DFT results

According to GFN1-xTB (tight binding), rutile (TiO2) has a unit cell volume (6 atoms) of 55.56 Å³ and a volume per atom of 9.259 Å³. According to vdW-DF-cx, trigonal HfNbSi2C4 in P3m1 has a unit cell volume of 101.0 Å³ and a number of formula units Z of 1. At the r2SCAN level, monoclinic HfSnS4 in C2/c shows a unit cell volume of 1177 Å³, a number of atoms in the cell of 48 and a volume per atom of 24.51 Å³. According to HSEsol, cubic Tl2ZrBr6 in Fm-3m has a unit cell volume (36 atoms) of 1136 Å³. According to MACE-MPA-0 (machine-learned potential), tetragonal Al4PNSb2 in I-42m has a unit cell volume of 679.5 Å³, a number of formula units Z of 4 and a volume per atom of 21.23 Å³. According to SevenNet-l3i5 (machine-learned potential), trigonal Sr4Li4Al3Sn in P3m1 has a unit cell volume of 339.9 Å³ and a number of formula units Z of 1. At the PBEsol level, B2 LaMg shows a unit cell volume (Z = 1) of 59.68 Å³. According to EAM (force field), hexagonal close-packed Al has a unit cell volume of 33.55 Å³, a number of atoms in the cell of 2 and a volume per atom of 16.78 Å³.